Computed values

1. LaPtSiN in P4/nmm: r²SCAN unit cell volume (8 atoms) 134.0 Å³
2. Y3AgGa2 in #123: HSE06 volume of the unit cell (6 atoms) 139.8 Å³
3. Li2YTe2F in #65: PBEsol unit cell volume 313.6 Å³, number of formula units Z 2
4. Fe2O3 in #36: r²SCAN+U cell volume V (20 atoms) 318.2 Å³, volume per atom 15.91 Å³